First-principles data

At the r2SCAN+U level, NiCr2SiO6 in #2 shows a volume of the conventional unit cell (20 atoms) of 198.8 Å³.
According to AM05, CaAlBr6 in #225 has a volume of the conventional unit cell (Z = 4) of 1189 Å³ and a volume per atom of 37.17 Å³.
According to r²SCAN, LuBiTeO6 in #19 has a volume of the conventional unit cell (Z = 4) of 482.8 Å³.
According to optPBE-vdW, In2AsPS6 in Pmmm has a volume of the conventional unit cell of 524.5 Å³, a number of atoms in the cell of 20 and a volume per atom of 26.22 Å³.
At the r²SCAN level, Ca3FeRhO6 in #167 shows a volume of the conventional unit cell (hexagonal axes, 66 atoms) of 779.5 Å³.
According to r²SCAN, Zr3NiAs2 in Pnma has a volume of the conventional unit cell (Z = 4) of 431.3 Å³ and a volume per atom of 17.97 Å³.
At the r²SCAN level, SbS2 in #166 shows a volume of the conventional unit cell (hexagonal axes, 9 atoms) of 217.3 Å³.
According to PBEsol, Sc4AsN3 in #221 has a volume of the conventional unit cell (8 atoms) of 108.1 Å³.
At the r²SCAN level, BaAgCu2F8 in #82 shows a volume of the conventional unit cell of 321.8 Å³ and a number of formula units Z of 2.
At the LDA level, HfC in #186 shows a volume of the conventional unit cell (Z = 4) of 111.2 Å³.
According to vdW-DF2, Li2MgCl2Br2 in #65 has a volume of the conventional unit cell (Z = 2) of 315.6 Å³.
At the MACE-MPA-0 (machine-learned potential) level, ScCo4Sb2 in #136 shows a volume of the conventional unit cell of 212.9 Å³, a number of atoms in the cell of 14 and a volume per atom of 15.21 Å³.
At the r²SCAN level, CsPt8Si8 in #12 shows a volume of the conventional unit cell of 651.4 Å³ and a number of formula units Z of 2.
At the r2SCAN+rVV10 level, CdPbPo2 in #156 shows a volume of the conventional unit cell of 151.0 Å³ and a number of formula units Z of 1.
According to r²SCAN, Sc5MgIn3 in #193 has a volume of the conventional unit cell of 409.3 Å³ and a number of atoms in the cell of 18.
At the r²SCAN level, Li2CaTe2 in #164 shows a volume of the conventional unit cell (5 atoms) of 133.7 Å³.